Compound; Space group; System; observed; Theory; Result
divanadium pentoxide; R3; -; V2O5 (orthorhombic, Pmmn): density = 3.35 g/cm³ (theoretical density); r2SCAN+U; "density 1.74 g cm⁻³; decomposition energy ΔE_d (compound minus competing phases) 55 meV/atom"
GaTe; -; In substituting for Ga in a sheet, 1 in 18; -; PBEsol; "unit-cell edge length a 4.065 angstrom; vertical distance between the top and bottom atoms 5.146 angstrom; avg. dopant–NN distance (4 neighbors) 2.752 angstrom; relative variation of the area per atom 0.559 %"